Computed values

| crystal | space group | method | result |
|---|---|---|---|
| Al1 O6 Sc3 | #146 | SevenNet-l3i5 (machine-learned potential) | cell volume V (hexagonal axes) 332.5 Å³; number of formula units Z 3; volume per atom 11.08 Å³ |
| Ba1 Mo2 P2 | #139 | DFT (PBEsol) | volume of the unit cell 202.1 Å³; number of formula units Z 2 |
| Ge1 Hg1 Se1 | #59 | PET-OMAD-S+D3(BJ) (machine-learned potential) | volume of the unit cell (6 atoms) 135.3 Å³ |
| La1 Ni3 O12 Sb2 | #147 | r2SCAN meta-GGA | unit cell volume (18 atoms) 204.5 Å³ |
| F8 In1 Li2 Ni1 | #65 | DFT (PBEsol) | unit cell volume (Z = 2) 267.5 Å³ |
| B4 MgO | - | DFT (PBE) | unit cell volume (Z = 2) 48.78 Å³ |
| Li2 Na1 Se9 | #44 | r²SCAN+D3(BJ)-ATM | volume of the conventional unit cell 569.9 Å³; number of formula units Z 2; volume per atom 23.75 Å³ |
| Hf1 Se10 Ti4 | #164 | r²SCAN+rVV10 | volume of the unit cell 340.5 Å³; number of formula units Z 1 |